Calculated properties

compound & symmetry & theory & result \\
\hline
monoclinic Zr(TeO$_{3}$)$_{2}$ & P2$_{1}$/c, No. 14 & DFT-r2SCAN & volume of the conventional unit cell (18 atoms) 276.5 Å³; volume per atom 15.36 Å³ \\
tetragonal K$_{2}$ClBr & P4/mmm, No. 123 & DFT-PBEsol & unit-cell volume 131.9 Å³; number of formula units Z 1; volume per atom 32.98 Å³ \\
MgCdSeS & P3m1 & r2SCAN+rVV10 & conventional cell volume (4 atoms) 101.7 Å³ \\
Co2In3Si & Fd-3m & DFT-PBE & cell volume V 1556 Å³; number of formula units Z 16 \\
BaTiAs2 & C2/c & DFT-r2SCAN & volume of the unit cell 475.7 Å³; number of formula units Z 4 \\
monoclinic AgSbOSe & P2$_{1}$, No. 4 & DFT-r2SCAN & unit cell volume 362.4 Å³; number of atoms in the cell 16; volume per atom 22.65 Å³ \\
tetragonal SbTeO & I4/mmm, No. 139 & TM & unit cell volume (Z = 4) 259.0 Å³; volume per atom 21.59 Å³ \\
chalcopyrite lithium selenogallate & - & PET-MAD-S 1.6+D3(BJ) (machine-learned potential) & conventional cell volume (Z = 4) 365.9 Å³ \\
HfSn3S8 & R-3m & GAM & cell volume V (hexagonal axes, 36 atoms) 884.1 Å³; volume per atom 24.56 Å³ \\
tetragonal Nb$_{2}$Pt$_{3}$Zn & P4/mmm, No. 123 & r2SCAN+SOC & volume of the unit cell 92.82 Å³; number of formula units Z 1 \\
MgB4 & Pnma & r2SCAN+rVV10 & conventional cell volume 177.2 Å³; number of formula units Z 4 \\
monoclinic SnGeTe$_{2}$ & Cm, No. 8 & r2SCAN+rVV10 & unit cell volume 236.3 Å³; number of formula units Z 2 \\
orthorhombic Li$_{2}$Ag$_{2}$SO & Immm, No. 71 & SevenNet-0 (machine-learned potential) & unit cell volume 432.9 Å³; number of formula units Z 4; volume per atom 18.04 Å³ \\
IrN2O7 & P1 & r2SCAN+rVV10 & unit cell volume 975.2 Å³; number of atoms in the cell 80 \\
Li2SnGeSe4 & I-42m & DFT-PBEsol & unit-cell volume (16 atoms) 362.4 Å³ \\
orthorhombic CdHg$_{2}$Zn$_{3}$Se$_{6}$ & Pmm2, No. 25 & DFT-r2SCAN & unit cell volume 310.7 Å³; number of atoms in the cell 12 \\